First-principles data

PBE+D3 predicts that rock salt EuS [Fm3̄m] has a net spin moment of 3.48 μB per atom. Experiment gives EuS (Fm-3m) a saturation moment per atom of 3.5 μB (NaCl type, low temperature).
LAK gives cubic MnPd₂Pb [Fm3̄m] a net spin moment of 1.12 μB per atom.
r²SCAN+rVV10 gives monoclinic C₄H₈CuF₂N₂O₂ [P2₁/c] a net spin moment of 0.00 μB per atom.
r²SCAN+U predicts that tetragonal SrZn₂MnF₈ [I4̄] has a net spin moment of 0.42 μB per atom.
r²SCAN gives LaRuSiO5 [C2/c] a net spin moment of 0.00 μB per atom.
HSE predicts that scheelite-type ScVO₄ [I4₁/a] has a net spin moment of 0.00 μB per atom.
r²SCANh gives tetragonal Zr₃TiO₈ [I4̄2m] a net spin moment of 0.00 μB per atom.
PBEsol+SOC gives rhombohedral RbIrF₆ [R3̄m] a net spin moment of 0.12 μB per atom.
r²SCAN+U predicts that VMoO5 [P4/n] has a net spin moment of 0.00 μB per atom.
r²SCAN+U+rVV10 gives monoclinic BaMnBr₆ [C2/c] a net spin moment of 0.38 μB per atom.
r²SCAN+rVV10 gives monoclinic BaTcBr₆ [C2/m] a net spin moment of 0.00 μB per atom.
r²SCAN gives ScRuCu2 [P4/mmm] a net spin moment of 0.13 μB per atom.
r²SCAN predicts that Ba3Mg2Ga2 [Pbcm] has a net spin moment of 0.00 μB per atom.
revPBE predicts that face-centered cubic Pd has a net spin moment of 0.27 μB per atom.
r²SCAN predicts that monoclinic K₃Ca₂PuO₆ [C2/m] has a net spin moment of 0.00 μB per atom.
DFT-LDA gives trigonal Mn₂NiO₈ [P3̄] (↑↑↓ spin order) a net spin moment of 0.06 μB per atom.
EV93 predicts that La3TiAl2O9 [P-3m1] (at 3 GPa) has a net spin moment of 0.07 μB per atom.
r²SCAN+U gives Zn3FeO4 [P-4m2] a net spin moment of 0.00 μB per atom.
r²SCAN+U+rVV10 gives tetragonal Rb₂CoI₅ [I4mm] a net spin moment of 0.25 μB per atom.
HSE06+D3 predicts that orthorhombic Be₃I₄Br₂ [Pna2₁] has a net spin moment of 0.00 μB per atom.
r²SCAN predicts that tetragonal RhPd₆Ag [P4/mmm] has a net spin moment of 0.44 μB per atom.
GGA-PBEsol predicts that D019 WCo₃ [P6₃/mmc] (ε_biax = -1.2% in the (0001) plane) has a net spin moment of 0.18 μB per atom.
r²SCAN gives NaRh2H7 [Cmmm] a net spin moment of 0.00 μB per atom.
r²SCAN gives monoclinic Ag₃PuI₂F₆ [C2/m] a net spin moment of 0.00 μB per atom.
GGA-PBEsol predicts that orthorhombic VRuPtAu [Pmmm] (ε_biax = -1.5% in the (100) plane) has a net spin moment of 0.12 μB per atom.
r²SCAN gives LuHf2(CN2)N3 [C2/m] a net spin moment of 0.00 μB per atom.
r²SCAN gives tetragonal V₅CrGe₂ [P4̄m2] a net spin moment of 0.00 μB per atom.
r²SCAN+U gives hexagonal WO₃ [P6mm] a net spin moment of 0.00 μB per atom.
r²SCAN gives tetragonal CaN₂ [I4/mmm] a net spin moment of 0.00 μB per atom.
r²SCAN+rVV10 gives tetragonal MgGeP₂ [I4̄2d] a net spin moment of 0.00 μB per atom.
r²SCAN predicts that Rb2PbPdF6 [Fm-3m] has a net spin moment of 0.00 μB per atom.
r²SCAN predicts that orthorhombic GdPdSi [Pmmn] has a net spin moment of 0.00 μB per atom.